Computed values

According to r²SCAN, Y<sub>2</sub>MgIr<sub>4</sub>Sn<sub>3</sub> [P-4m2] has a nearest neighbours (Ir–Sn) of 2.57 Å, a nearest neighbours (Mg–Ir) of 2.68 Å and a nearest neighbours (Y–Ir) of 3.24 Å.
At the LDA level, TiMoN<sub>2</sub> [R-3m] shows a density of states within about 0.2 eV of the Fermi level of 0.562 states/eV per atom and a mean Fermi velocity of 5.233 10⁵ m/s.
At the r²SCAN level, strontium hydroxide iodide [Pnma] shows a quadrupole coupling size (O) of 8.13 MHz, a highest NQR line (O) of 2.44 MHz, a field gradient Vzz (H) of 4.50 ×10²¹ V/m², a field gradient's asymmetry (H) of 0.01, a quadrupole coupling size (H) of 0.311 MHz and a highest NQR line (H) of 0.234 MHz.
According to r2SCAN+rVV10, a film of orthorhombic FeAl<sub>6</sub>(100) on cubic Y<sub>2</sub>O<sub>3</sub>(110) has a shortest distance across of 1.80 Å and an interface dipole of 2.20 eV.
According to r2SCAN with spin–orbit coupling, YbClF [P4/nmm] (remark: The undoped crystal's own electrons and holes change the coefficient by 10 μV/K or more up to 10¹⁹ per cm³ at 300 K, up to 10²¹ at 600 K and up to 10²¹ at 900 K, and the second set's often at heavier doping and lower temperature too. Those values, of which some even have their sign reversed, hang on the gap, and on giving electrons and holes the same relaxation time. r2SCAN usually makes a gap too narrow. HSE06 gives these bands a gap of 2.61 eV; The holes are so heavy that they may hop rather than move in bands, which the calculation assumes) has a undoped Seebeck coefficient (a, 600 K) of -329 μV/K, a undoped Seebeck coefficient (a, 900 K) of -226 μV/K, a undoped Seebeck coefficient (c, 600 K) of -329 μV/K and a undoped Seebeck coefficient (c, 900 K) of -228 μV/K.
At the r²SCAN level, Hf<sub>2</sub>AuGa<sub>2</sub> [P4/mbm] shows a states at the Fermi level of 0.25 per eV per atom.
According to r²SCAN, Ti<sub>2</sub>MnRh<sub>3</sub> [Cmmm] has an interband ε2 (3 eV) of 26 and an interband ε2 (5 eV) of 11.
At the r²SCAN level, Sc3Ni7B2 [P63/mmc] shows an electrons per atom (filled shells, Sc 3d) of 1.9, a band centre from the Fermi level (filled shells, Sc 3d) of -2.44 eV, an electrons per atom (filled shells, Ni 3d) of 8.8, a band centre from the Fermi level (filled shells, Ni 3d) of -2.51 eV, an electrons per atom (filled shells, B 2p) of 2.8 and a band centre from the Fermi level (filled shells, B 2p) of -4.66 eV.
At the HSE06 with spin–orbit coupling level, electrons in calcium oxalate [Pmna] shows a highest power factor over relaxation time (300 K) of 12 ×10¹⁰ W/(m K² s), a highest power factor over relaxation time (600 K) of 15 ×10¹⁰ W/(m K² s) and a highest power factor over relaxation time (900 K) of 14 ×10¹⁰ W/(m K² s).
At the HSE level, CsSr<sub>2</sub>Nb<sub>3</sub>O<sub>10</sub> [P4/mmm] shows an electronic permittivity of 4.02, a refractive index of 2.01, a birefringence of 0.097, a reflectance below the gap of 0.112 and an electronic polarisability of 28.7 Å³ per formula unit.
At the r²SCAN level, Sr<sub>2</sub>Ca<sub>2</sub>Ag [I4<sub>1</sub>/amd] shows an electrons per atom (filled shells, Ag 4d) of 9.9 and a band centre from the Fermi level (filled shells, Ag 4d) of -5.04 eV.
According to r2SCAN+rVV10 shifted to the HSE06 gap, monoclinic MnSb2S4 [C2/m] has a refractive index at long wavelengths of 3.07, an electronic permittivity of 9.42, a refractive index at 589 nm of 3.61, a birefringence at long wavelengths of 0.323, a birefringence at 589 nm of 0.420 and an onset of direct absorption at 1 per μm of 2.19 eV.
At the r2SCAN with HSE06 band edges level, Zr on Y's site in YAl7N8 [Cm] (in the growth that favours it most) (remark: further charges may be stable) shows a formation energy with Fermi level in mid gap of -0.92 eV.
At the r²SCAN level, La<sub>3</sub>NiAu<sub>3</sub> [Imm2] shows a field gradient Vzz (Ni) of 6.10 ×10²¹ V/m², a field gradient's asymmetry (Ni) of 0.62, a quadrupole coupling size (Ni) of 23.9 MHz and a highest NQR line (Ni) of 12.7 MHz.
At the r²SCAN level, La<sub>5</sub>Ni<sub>2</sub>Zn [I4/mcm] shows a states at the Fermi level of 0.91 per eV per atom.
At the r2SCAN+rVV10 level, a (001)-oriented surface of Tl<sub>3</sub>SbS<sub>4</sub> [P-1] (outermost layer Tl, subsurface S, from the bulk band edges) shows a surface ionization energy of 5.12 eV.
At the r²SCAN level, a (001)-oriented surface of AlV<sub>2</sub>O<sub>4</sub> [I4<sub>1</sub>/amd] (outermost layer half a plane of V<sub>2</sub>O<sub>4</sub>, subsurface Al) shows an outer atoms move out from slab middle (O) of 0.20 Å and an outer atoms move out from slab middle (V) of -0.55 Å.
According to HSE, Ca<sub>2</sub>LuPt<sub>7</sub>P<sub>3</sub> [I-4m2] has a formation energy of -1.20 eV/atom.
According to r²SCAN, YSiBO<sub>5</sub> [P3<sub>1</sub>] has a mean Bader charge (Y) of 2.35 e, a mean Bader charge (Si) of 3.32 e, a mean Bader charge (B) of 2.44 e and a mean Bader charge (O) of -1.62 e.
At the r²SCAN level, K<sub>4</sub>CdV<sub>5</sub>O<sub>15</sub>Cl [P4] shows a largest longitudinal e of 0.54 C/m², a largest longitudinal d of 15.4 pC/N, a size of hydrostatic d of 13.7 pC/N, a largest longitudinal g of 217 mV m/N, a largest thickness coupling k2 of 11.0 % and a largest shear thickness coupling k2 of 3.8 %.
At the HSE06 with spin–orbit coupling level, electrons in rhombohedral antimony selenide shows a Seebeck coefficient at 900 K (doping 1e+19 per cm³) of -181 μV/K and a Seebeck coefficient at 900 K (doping 1e+20 per cm³) of -134 μV/K.
At the r2SCAN+rVV10 level, TlHoGeCl6 [P312] (remark: 4f levels left out) shows a calculated band gap of 3.98 eV.
At the HSE06 with spin–orbit coupling level, holes in SrYCuTe2S [Cmcm] shows a Seebeck coefficient at 300 K (doping 1e+18 per cm³) of 402 μV/K, a Seebeck coefficient at 300 K (doping 1e+19 per cm³) of 223 μV/K, a Seebeck coefficient at 300 K (doping 1e+20 per cm³) of 116 μV/K and a Seebeck coefficient at 300 K (doping 1e+21 per cm³) of 22 μV/K.
At the r²SCAN level, scandium(III) sulfide [Fddd] shows an elastic constant (C44) of 37.1 GPa, an elastic constant (C55) of 47.4 GPa and an elastic constant (C66) of 39.8 GPa.